crystal; symmetry; method; remark; result
HfIrAl; F-43m; DFT-LDA; without LO-TO splitting; highest-frequency Γ mode without LO–TO splitting 256 cm^-1
Ni₃Mn₂Cr(PO₄)₆; P1, #1; r2SCAN+U; -; V/N 11.7 Å³/atom
YZr₃N₄; Cmmm, #65; r²SCAN; -; V/N 12.6 Å³/atom
ZnCrO(AsO₄); Pnma, #62; r2SCAN+U; -; "44 component of the elastic stiffness tensor in Voigt notation 67.8 GPa; 55 component of the elastic stiffness tensor in Voigt notation 54.7 GPa; 66 component of the elastic stiffness tensor in Voigt notation 46.5 GPa"